Computed values

1. Ni₅Ga₃ in No. 55: DFT (r2SCAN) heat of formation -0.36 eV/atom